First-principles data

At the r2SCAN meta-GGA level, Cs2ZnH4 (Pnma) shows a bulk modulus of 15 GPa.